- Ni0.75Cu0.25WO4 (P2/c), randomly mixed alloy: r²SCAN+U mean first-shell distance R for Ni–O pairs 2.07 Å, mean first-shell distance R for Cu–O pairs 2.07 Å
- AgAl0.125Ga0.875Se2 (I-42d), randomly mixed alloy: DFT-r2SCAN mean first-shell distance R for Al–Se pairs 2.40 Å, mean first-shell distance R for Ga–Se pairs 2.42 Å
- Cu2ZnSn0.25Ge0.75S4 (Pmn21), randomly mixed alloy: DFT-r2SCAN mean first-shell distance R for Sn–S pairs 2.42 Å, mean first-shell distance R for Ge–S pairs 2.26 Å
- Cu2MgSiSe2.5S1.5 (Pmn21), randomly mixed alloy: DFT-r2SCAN mean first-shell distance R for Cu–Se pairs 2.42 Å, mean first-shell distance R for Cu–S pairs 2.30 Å, mean first-shell distance R for Mg–Se pairs 2.58 Å, mean first-shell distance R for Mg–S pairs 2.48 Å, mean first-shell distance R for Si–Se pairs 2.29 Å, mean first-shell distance R for Si–S pairs 2.16 Å
- TaTiGaC (P63/mmc), randomly mixed alloy: DFT-r2SCAN mean first-shell distance R for Ta–C pairs 2.16 Å, mean first-shell distance R for Ti–C pairs 2.13 Å
- Ba0.5Sr1.5In2O5 (Ima2), random alloy: DFT-r2SCAN mean first-shell distance R for Ba–O pairs 2.77 Å, mean first-shell distance R for Sr–O pairs 2.65 Å
- Au0.254Al0.746 (Fm-3m), randomly mixed alloy: DFT-r2SCAN mean separation between nearest-neighbor gold atoms 3.01 Å, mean first-shell distance R for Au–Al pairs 2.81 Å, mean separation between nearest-neighbor aluminum atoms 2.85 Å
- Mo0.5Mn0.5O2 (P42/mnm), randomly mixed alloy: r²SCAN+U mean first-shell distance R for Mo–O pairs 1.98 Å, mean first-shell distance R for Mn–O pairs 2.02 Å